Computed values

* MgS (magnesium sulfide) (P63mc, No. 186): HSE06 hybrid DFT calculated band gap 4.56 eV